First-principles data

hybrid DFT (HSE06) run on trigonal K6O2Te [P-31m] (remark: without LO-TO splitting) finished: highest Γ-point phonon frequency = 304 cm⁻¹